DFT results

At the DFT (r2SCAN) level, the (010) surface of Ni3PdSi4 [Pmm2, No. 25] (terminated by a half layer of PdSi, with NiSi beneath) shows a surface energy of 1.2 J/m2.
According to DFT (r2SCAN), the (0001) surface of Zr4Pb3C2 [P63/mmc, No. 194] has an adsorption energy of whole H2O in r2SCAN of -0.10 eV.
According to DFT (r2SCAN), Be2CdS2Se [Cmc21, No. 36] has a mean electronic relative permittivity of 5.613 and a long-wavelength refractive index (mean over directions) of 2.369.
According to rev-vdW-DF2, TiNbS4 [C2/m] has a net moment of 0.0 μB/atom.
According to DFT-PBEsol, HfAl2 [Cmmm, No. 65] has a lowest optical phonon at the zone centre (negative if imaginary) of 132.2 cm⁻¹.
According to DFT (r2SCAN), Pt2TaGa [P4/mmm, No. 123] has a quadrupole coupling size (Ga) of 11.0 MHz and a highest NQR line (Ga) of 5.50 MHz.
At the r2SCAN+rVV10 shifted to the HSE06 gap level, CsTlAg2Br4 [I222, No. 23] shows a refractive index at long wavelengths of 1.98, an electronic permittivity of 3.94, a refractive index at 589 nm of 2.06, a birefringence at long wavelengths of 0.093, a birefringence at 589 nm of 0.099 and a Abbe number of 18.
According to DFT (r2SCAN), W3Cr13 [Amm2, No. 38] has a states at the Fermi level of 0.16 per eV per atom.